First-principles data

Task: estimate the r2SCAN+rVV10 result for F8SeSi in P-1.
Answer: unit-cell volume (20 atoms) 267.6 Å³